Computed values

r2SCAN meta-GGA predicts that Ir4GeAs3 (Pm) has a unit-cell volume (8 atoms) of 126.9 Å³.
r²SCAN+rVV10 predicts that Pd4NiAl5 (P4/mmm, tetragonal) has a cell volume (Z = 1) of 136.2 Å³.
MACE-MPA-0 (machine-learned potential) gives TiIrO4 (I41md, tetragonal) a unit-cell volume (Z = 4) of 263.8 Å³.
rigid-ion Morse (force field) predicts that BaCa3Ge4O12 (Pm, monoclinic) (remark: doubtful) has a unit cell volume of 218.1 Å³ and a number of atoms in the cell of 20.
r2SCAN meta-GGA gives ScZr4As5 (Immm) a conventional cell volume (Z = 2) of 406.8 Å³.
r2SCAN meta-GGA gives Nb12WO33 (C2, monoclinic) a cell volume V (Z = 2) of 1277 Å³.
r²SCAN+rVV10 predicts that OsTe3 (Pnnm, orthorhombic) has a unit cell volume (16 atoms) of 414.4 Å³.
r²SCAN+U predicts that GaV2O6 (Cm) has a unit cell volume (Z = 2) of 224.1 Å³.
r2SCAN meta-GGA predicts that Ta2CSe (P-3m1) has a unit cell volume (Z = 4) of 259.4 Å³.
r²SCAN+rVV10 predicts that Co2Ni5Ga4Sb4 (R3m) has a unit-cell volume (hexagonal axes) of 672.3 Å³, a number of formula units Z of 3 and a volume per atom of 14.94 Å³.
r2SCAN meta-GGA predicts that Gd2SnS5 (Pbam, orthorhombic) has a unit cell volume (Z = 2) of 339.8 Å³.
PET-OMATPES (a learned potential that was trained on r²SCAN), at its own relaxed structure and not DFT's predicts that zinc-blende ZnSe (F-43m, cubic) has a volume of the unit cell (Z = 4) of 181.9 Å³.
r²SCAN-L gives lead(II) selenide (PbSe) (Cmcm, orthorhombic) a unit-cell volume (8 atoms) of 240.8 Å³.
DFT-LDA predicts that TaMoSe4 (Cm) has a unit cell volume (Z = 2) of 240.0 Å³.
r2SCAN meta-GGA gives Mo2Pd2GeSi (Pmc21, orthorhombic) a volume of the unit cell of 175.7 Å³, a number of atoms in the cell of 12 and a volume per atom of 14.64 Å³.
r2SCAN meta-GGA predicts that ZrCuIn (F-43m) has a conventional cell volume (12 atoms) of 238.4 Å³ and a volume per atom of 19.87 Å³.